DFT results

Crystal; Symmetry; Theory; Result
InS; Pnnm, #58; vdW-DF2; cell volume (8 atoms) 225.6 Å³
PrNiGe2; Cmcm, #63; DFT (r2SCAN); "cell volume 301.1 Å³; number of atoms in the cell 16"
Ba2SnTiO6; Pmm2, #25; DFT (r2SCAN); "volume of the unit cell 135.5 Å³; number of atoms in the cell 10"
Ge2SSe; R-3m; PET-OMat-S (machine-learned potential); "unit cell volume (hexagonal axes) 257.2 Å³; number of formula units Z 3"
Mn2FeNi; Pmm2, #25; DFT (r2SCAN); cell volume (Z = 1) 40.88 Å³
TiFeIrIn; F-43m, #216; SOGGA; "conventional cell volume 230.2 Å³; number of formula units Z 4"
ScGa2AlN4; Cmmm, #65; mBEEF; "unit cell volume 154.1 Å³; number of formula units Z 2"
ZrNbGe; I4/mmm; DFT (PBEsol); "unit-cell volume (Z = 4) 217.6 Å³; volume per atom 18.13 Å³"
CuCdGeO4; P4122; hybrid DFT (HSE06); "volume of the conventional unit cell 321.2 Å³; number of formula units Z 4; volume per atom 11.47 Å³"
Mg2GeTe4; I-42m, #121; rVV10; conventional cell volume (Z = 2) 495.9 Å³
AlTaO4; I41md, #109; SevenNet-0 (machine-learned potential); "unit cell volume 254.0 Å³; number of formula units Z 4"
Cu2Sc2SiGeSe8; C2, #5; DFT (r2SCAN); "unit cell volume 724.7 Å³; number of formula units Z 2; volume per atom 25.88 Å³"
PbTe2; P-3m1, #164; optB86b-vdW; "conventional cell volume (Z = 1) 99.21 Å³; volume per atom 33.07 Å³"
Rb2HgSiSe4; I-42m, #121; r2SCAN+SOC; cell volume (16 atoms) 474.9 Å³
AlGaBi2V4O16; P1, #1; PET-MAD-S 1.6+D3(BJ) (machine-learned potential); "cell volume V 271.2 Å³; number of atoms in the cell 24"
HfPo; Fm-3m, #225; GAM; unit-cell volume (8 atoms) 223.4 Å³
Mg5ZnS3Se3; R3, #146; r2SCAN+rVV10+SOC; "unit cell volume (hexagonal axes) 850.9 Å³; number of formula units Z 3"
KZr2Nb2Ge2O; P4/nmm, #129; DFT (r2SCAN); "unit cell volume 303.2 Å³; number of formula units Z 2"
LiPd4O5; P42/m, #84; DFT (r2SCAN); unit cell volume (Z = 2) 237.6 Å³
Re; Im-3m; DFT (r2SCAN); cell volume (2 atoms) 29.68 Å³
PrPaO4; I41/amd, #141; DFT (r2SCAN); "cell volume V 331.7 Å³; number of formula units Z 4"
Ti3GaC2; P63/mmc, #194; DFT (PBEsol); "cell volume 146.6 Å³; number of formula units Z 2"
V2PdAg; P4/mmm, #123; DFT-LDA; "unit cell volume 54.99 Å³; number of formula units Z 1"
TiBeSi; P4/nmm, #129; DFT (r2SCAN); unit cell volume (6 atoms) 75.48 Å³
La4Ni3Ir; Pmm2, #25; DFT (r2SCAN); unit cell volume (8 atoms) 184.7 Å³
MgPb2TeO6; I4/mmm, #139; DFT (PBE); "volume of the conventional unit cell 263.1 Å³; number of atoms in the cell 20"
LaBiAl2O6; I-42m, #121; r2SCAN+D3(BJ); cell volume (Z = 2) 214.1 Å³
Sn3Si3C2; P3m1, #156; DFT-LDA; "unit-cell volume 168.2 Å³; number of formula units Z 1"
half-Heusler YNiSb; -; DFT (r2SCAN); "conventional cell volume 254.3 Å³; number of atoms in the cell 12"
Li3BaGaTe4; P-43m; DFT (PBEsol); unit cell volume (Z = 1) 293.1 Å³
Hf4RhAu; P4/mmm, #123; hybrid DFT (HSE06); "conventional cell volume 117.9 Å³; number of atoms in the cell 6"
WO3; R3c, #161; r2SCAN+D4; "unit cell volume (hexagonal axes, 24 atoms) 315.8 Å³; volume per atom 13.16 Å³"